[PBEsol+DMFT] Al3W2V (No. 123): electronic specific heat coefficient Cel/T = 18.348 mJ/(mol K²)
[PBEsol+SOC] C14 CeOs2: superconducting energy gap = 0.24 meV, relative spread of the superconducting gap = 33 %, London length λL = 95 nm, coherence length ξ = 110 nm, renormalized Sommerfeld coefficient γ0(1 + λep) = 13 mJ/(K² mol of formula units), density of states at the Fermi level for both spins = 1.17 per eV per atom [experimental value: Sommerfeld coefficient = 21.99 mJ/(mol K²) (MgZn2 type, normal state, extrapolated from above Tc, specific heat)]
[DFT (r2SCAN)] BaB4O7 (Pnma): phonon entropy at 50 K = 6 J/(mol K), phonon entropy at 100 K = 25 J/(mol K), phonon entropy at 200 K = 76 J/(mol K), phonon entropy at 298 K = 127 J/(mol K), phonon entropy at 600 K = 269 J/(mol K), phonon entropy at 1000 K = 402 J/(mol K)
[PBEsol+DMFT] CaRhAg (No. 74): electronic specific heat coefficient Cel/T = 6.204 mJ/(mol K²)
[DFT (r2SCAN)] Sr3Au4Sn4 (No. 71): distance to the convex hull = 46 meV/atom, cohesion energy = 3.58 eV per atom, DOS at the Fermi level = 0.40 per eV per atom, bare Sommerfeld coefficient = 10.2 mJ/(mol K²), volumetric mass density = 8.59 g cm⁻³, spin-orbit-corrected formation energy per atom = -0.674 eV per atom
[DFT (r2SCAN)] Ba2Pt6GeSi (C2/m): distance to the convex hull = 25 meV/atom, cohesion energy = 5.49 eV per atom, DOS at the Fermi level = 0.26 per eV per atom, bare Sommerfeld coefficient = 6.0 mJ/(mol K²), volumetric mass density = 12.01 g cm⁻³, spin-orbit-corrected formation energy per atom = -0.774 eV per atom
[DFT (r2SCAN)] Pt2Ag3Au3 (No. 71): distance to the convex hull = 35 meV/atom, cohesion energy = 3.82 eV per atom, DOS at the Fermi level = 0.37 per eV per atom, bare Sommerfeld coefficient = 6.96 mJ/(mol K²), volumetric mass density = 16.18 g cm⁻³, spin-orbit-corrected formation energy per atom = -0.028 eV per atom
[DFT (r2SCAN)] Pd4PtIn5 (No. 123): distance to the convex hull = 43 meV/atom, cohesion energy = 3.96 eV per atom, DOS at the Fermi level = 0.31 per eV per atom, bare Sommerfeld coefficient = 7.3 mJ/(mol K²), volumetric mass density = 11.35 g cm⁻³, spin-orbit-corrected formation energy per atom = -0.538 eV per atom